Compound; Space group; System; Functional; Remark; Result
AgCuNpCl6; P-31c, No. 163; -; r2SCAN+U+rVV10; -; "zz component of the Ag electric-field-gradient tensor in its principal axis system -0.91 ×10²¹ V/m²; Ag quadrupolar asymmetry parameter ηQ 0.00; zz component of the Cu electric-field-gradient tensor in its principal axis system -0.036 ×10²¹ V/m²; Cu quadrupolar asymmetry parameter ηQ 0.00; Cu quadrupolar coupling magnitude 0.190 MHz; highest Cu NQR frequency 0.095 MHz"
Al4GeO8; C2/m; Ge on Al's site, site 4i at 0.24 0 0.64; r2SCAN with HSE06 band edges; -; "E_ZPL (hole capture, initial charge -1) 4.86 eV; reorganization energy for hole capture by the q = -1 defect 1.44 eV; average vibrational quantum for hole capture by a center of charge -1 74 meV; lower bound on the Huang–Rhys factor S for hole capture in charge state -1 19.5; classical hole capture barrier (q = -1) 2.04 eV; emission peak energy for radiative hole capture in charge state -1 3.42 eV"
GdCoC (101) surface; P42/mmc, No. 131; terminated by half a layer of Co, with Gd beneath; r²SCAN; -; mean tensile surface stress (τ11 + τ22)/2 2.2 N/m
RbPbZnBr5; C2/c, No. 15; -; r2SCAN+rVV10; -; "zz component of the Zn electric-field-gradient tensor in its principal axis system -1.27 ×10²¹ V/m²; Zn quadrupolar asymmetry parameter ηQ 0.45; Zn quadrupolar coupling magnitude 3.76 MHz; highest Zn NQR frequency 1.09 MHz"
single-layer MoSi2N4/Ag(100); -; -; r2SCAN+rVV10; -; "work of separation without relaxation 0.434 J/m²; interface distance d 3.082 Å; contact work function 4.291 eV; change in vacuum level upon adsorption of the 2D material -0.685 eV"
CaBiGa2O6; R3; -; r²SCAN; -; "zz component of the Ca electric-field-gradient tensor in its principal axis system 3.13 ×10²¹ V/m²; Ca quadrupolar asymmetry parameter ηQ 0.00; Ca quadrupolar coupling magnitude 3.09 MHz; highest Ca NQR frequency 0.662 MHz; zz component of the Bi electric-field-gradient tensor in its principal axis system -5.45 ×10²¹ V/m²; Bi quadrupolar asymmetry parameter ηQ 0.00"
CdC4N2H4Cl2; C2/m; electrons; r2SCAN + SOC; -; "thermoelectric power (TEP) at 900 K with doping of 1e+18 per cubic centimetre -715 μV K⁻¹; thermoelectric power (TEP) at 900 K with doping of 1e+19 per cubic centimetre -516 μV K⁻¹; thermoelectric power (TEP) at 900 K with doping of 1e+20 per cubic centimetre -319 μV K⁻¹; thermoelectric power (TEP) at 900 K with doping of 1e+21 per cubic centimetre -132 μV K⁻¹"
Ba2AgAu6Bi; C2/m; -; r²SCAN; -; "Ba 5d projected DOS at the Fermi level (states/eV per Ba atom) 0.41; Ag 4d projected DOS at the Fermi level (states/eV per Ag atom) 0.045; Au 5d projected DOS at the Fermi level (states/eV per Au atom) 0.055; Bi 6s projected DOS at the Fermi level (states/eV per Bi atom) 0.026; Bi 6p projected DOS at the Fermi level (states/eV per Bi atom) 0.59"
ZrSiTe; P4/nmm, No. 129; -; rev-vdW-DF2; -; magnetic moment 0.00 μ_B/atom
Sr2Ni3 (100) surface; Immm, No. 71; 6.3 Å thick; HISS; doubtful: it includes the strain energy of another functional's geometry; surface energy per unit area 0.73 J/m²
L12 Pt3Sn (110) surface; Pm-3m, No. 221; terminated by 2 Pt, with PtSn beneath; r²SCAN; -; vacuum work function 4.89 eV
MgZn3S4; Pm, No. 6; -; r²SCAN; signs depend on the cell's orientation; "lattice contribution to the linear electro-optic coefficient r11 0.14 pm/V; lattice contribution to the linear electro-optic coefficient r33 -0.28 pm/V; lattice contribution to the linear electro-optic coefficient r42 0.29 pm/V; lattice contribution to the linear electro-optic coefficient r21 -0.20 pm/V; lattice contribution to the linear electro-optic coefficient r23 0.20 pm/V; lattice contribution to the linear electro-optic coefficient r62 -0.14 pm/V"
HgPtCl6; C2/m, No. 12; -; r2SCAN+D3(BJ); -; hole effective mass mh* harmonically averaged over directions 1.791 m0
FeAsO4; Imma, No. 74; -; r2SCAN+U; -; "electron DOS effective mass 13 m0; effective density of states in the conduction band at 300 K 1.1e+21 cm⁻³; energy separation to the next conduction band of the same spin 0.00 eV; hole effective mass 3.0 m0; hole DOS mass mdh 5.0 m0; valence band effective density of states Nv at 300 K 2.8e+20 cm⁻³"
FrHgCl2; I4mm, No. 107; -; r2SCAN+rVV10; -; "effective mass of holes in the a–b plane 0.67 m0; effective hole mass along the crystallographic c axis 0.21 m0"
Ba2CuZnSn2; P-6m2, No. 187; -; PET-OMAD-S (machine-learned potential); without LO-TO splitting; highest phonon wavenumber at q = 0 (without LO–TO splitting) 189 cm⁻¹
Cr4N3; I4/mmm, No. 139; -; r²SCAN; -; atomic volume 10.0 Å3/atom
BaRh; R-3m, No. 166; -; r2SCAN+rVV10; -; interband ε2 averaged over 800–2500 nm 19
Ag2SnGeS4; Pmn21, No. 31; negative charge carriers (e⁻); HSE06 + SOC; -; "thermoelectric power (TEP) at 900 K with doping of 1e+18 per cubic centimetre -738 μV K⁻¹; thermoelectric power (TEP) at 900 K with doping of 1e+19 per cubic centimetre -540 μV K⁻¹; thermoelectric power (TEP) at 900 K with doping of 1e+20 per cubic centimetre -345 μV K⁻¹; thermoelectric power (TEP) at 900 K with doping of 1e+21 per cubic centimetre -165 μV K⁻¹"
C14H20O2; P-1, No. 2; -; r2SCAN+rVV10; -; CBM effective mass 5.30 m0
Mn3Pd2Pt3; Cmmm, No. 65; -; r²SCAN; -; "magnitude of the Mn spin magnetic moment with spin-orbit coupling 4.06 μB; magnitude of the Pt spin magnetic moment with spin-orbit coupling 0.10 μB; total spin mag. moment incl. SO coupling 4.27 μB per formula unit"
Pb2(IO3)(PO4); P21/c, No. 14; -; HSE06; -; computed band gap 4.58 eV
HgInF; P4/nmm; -; r²SCAN; -; "Hg 5d projected DOS at the Fermi level (states/eV per Hg atom) 0.001; In 5s projected DOS at the Fermi level (states/eV per In atom) 0.050; In 5p projected DOS at the Fermi level (states/eV per In atom) 0.095; F 2p projected DOS at the Fermi level (states/eV per F atom) 0.012"
Ti12PdZn3; P4/mmm, No. 123; -; r²SCAN; -; "fractional change in magnetic moment per fractional change in volume 5.32; B 109 GPa"